Q: What does HSE06 give for CsRbN3Br [P4/nmm]?
A: The calculated band gap is 5.41 eV.

Task: estimate the r2SCAN result for Ga2NiZnS4 [I-4].
Answer: formation energy -0.68 eV/atom

Task: estimate the PBE result for Re2Ru2Ni3O12 [C2/m].
Answer: magnetic moment 0.00 μB/atom

Task: estimate the PET-OMat-S (machine-learned potential) result for AlIn [Pm-3m].
Answer: formation energy 0.24 eV/atom